RbNaS (P4/nmm, no. 129), substitutional vanadium on the sodium site; r2SCAN+rVV10 with HSE06 band edges (remark: further charges may be stable); PL FWHM (300 K, electron capture, initial charge +2): 0.51 eV
Nd₁₀Bi₅O₁₁ (I4/m, no. 87); r2SCAN+rVV10; volumetric mass density: 7.74 g/cm³; signed distance to the hull of all other phases (positive above): 77 meV/atom; electronic density of states at the Fermi level N(EF): 0.21 per eV per atom
Ni16Sn15SiO48 (R3); r2SCAN+U; magnetic moment: 0.00 μ_B/atom
cubic SrMg(110) on tetragonal PbTiO₃(100); r2SCAN+rVV10; shortest nearest-neighbor distance across the interface: 2.03 Å; dipole potential step across the interface: -0.51 eV